First-principles data

AlGaPSb (Pm) by PBEsol => volume of the unit cell 193.5 Å³, number of atoms in the cell 8, volume per atom 24.19 Å³
ScGe2 (Cmcm) by PBEsol => volume of the unit cell (12 atoms) 213.2 Å³
NbCoSi (F-43m) by GAM => unit-cell volume 173.1 Å³, number of atoms in the cell 12
Rh6In2C (P4/mmm) by r2SCAN => unit cell volume (9 atoms) 128.7 Å³
CeO (R3m) by PBE (remark: not the ground state) => cell volume (hexagonal axes) 124.9 Å³, number of atoms in the cell 6
Cu3O(BO3)F (P21/c) by r2SCAN => cell volume V 366.8 Å³, number of atoms in the cell 36
Al4Ga2AsP5 (P1) by r2SCAN => volume of the conventional unit cell 249.5 Å³, number of atoms in the cell 12
CrTiO3(OH) (Pmc21) by r2SCAN+U => cell volume V 135.5 Å³, number of formula units Z 2
Y2Ni2Ga (Immm) by PBEsol => cell volume V 178.5 Å³, number of atoms in the cell 10
La2MgPd4Sb3 (P-4m2) by r2SCAN => cell volume 223.5 Å³, number of formula units Z 1
LaBiTi2O6 (P4/mmm) by PET-OMat-S (machine-learned potential) => volume of the unit cell (10 atoms) 125.5 Å³, volume per atom 12.55 Å³
bulk Janus 3R-MoSSe by GFN1-xTB (tight binding) (remark: doubtful: it relaxed to a cell whose proportions differ from the given one's by over 8%) => volume of the conventional unit cell (hexagonal axes) 169.4 Å³, number of formula units Z 3, volume per atom 18.82 Å³
MoSBr (F-43m) by r2SCAN => conventional cell volume 1008 Å³, number of atoms in the cell 48, volume per atom 21.00 Å³
Sr2Bi2O2Se3 (C2/m) by PBEsol => conventional cell volume (Z = 2) 432.3 Å³, volume per atom 24.01 Å³
MgZnHg2Te4 (I-42m) by MACE-MPA-0 (machine-learned potential) => conventional cell volume 553.6 Å³, number of atoms in the cell 16
thortveitite-type Y2Si2O7 by TPSS => cell volume V (22 atoms) 290.8 Å³
Ti5Ru4Pd (P4/mmm) by r2SCAN => conventional cell volume 146.4 Å³, number of atoms in the cell 10, volume per atom 14.64 Å³
ScTiPd3 (I4mm) by r2SCAN => unit-cell volume 162.6 Å³, number of formula units Z 2
CO2 (P42/mnm) by HSE06+D3 (remark: doubtful: two programs disagree under rVV10) => unit cell volume (Z = 2) 90.62 Å³
half-Heusler MgNiBi by SevenNet-l3i5 (machine-learned potential) => conventional cell volume (Z = 4) 246.8 Å³
P3Cl (Cmc21) by r2SCAN+D3(BJ) => conventional cell volume (16 atoms) 320.6 Å³
FePd2Cd (I4/mmm) by r2SCAN => cell volume (Z = 2) 123.2 Å³, volume per atom 15.40 Å³
Sn2Si6C7Ge (P3m1) by PBEsol => conventional cell volume (Z = 1) 202.9 Å³
Na4CuI5 (R-3m) by SevenNet-0 (machine-learned potential) => cell volume (hexagonal axes, Z = 3) 945.3 Å³